KHgAuSnTe4 (C2)
functional: r2SCAN meta-GGA
total spin moment: 0.00 μB per formula unit

V$_2$WCr (F$\bar{4}$3m, no. 216)
functional: r2SCAN meta-GGA
magnetic moment: 0.00 μB/formula unit

CeY$_2$O$_5$ (Cm, no. 8)
functional: r2SCAN meta-GGA
magnetic moment per formula unit: 0.00 μB

Cs2Tl8Al10HfGe9O40 (P1)
functional: HSE06 hybrid DFT
magnetic moment per formula unit: 0.00 μB

CuSO$_4$ (Pnma, no. 62)
functional: optB88-vdW
remark: in its own antiferromagnetic order
net moment: 0.00 μB/formula unit

LaPd$_2$ZnAl (P4/nmm, no. 129)
functional: r2SCAN meta-GGA
magnetic moment: 0.00 μB/formula unit

TlMoF$_4$ (I4$_1$md, no. 109)
functional: r²SCAN+U
net moment: 0.00 μB/formula unit

TaWFe$_4$ (P$\bar{3}$m1, no. 164)
functional: DFT (PBE)
remark: another spin order may be lower
total magnetic moment per formula unit: 3.19 μB